rhombohedral K3Zn2As2 [R-3m] | rev-vdW-DF2 | ΔEf -0.41 eV atom⁻¹